CaAu4Ag2 (I4/mmm); r²SCAN; ab-plane electron-phonon resistivity at room temperature: 9.728 μΩ-cm; c-axis ρ_e-ph at room temperature: 13.06 μΩ-cm; λ_e-ph: 0.330; electron MFP at room temperature: 13.59 nm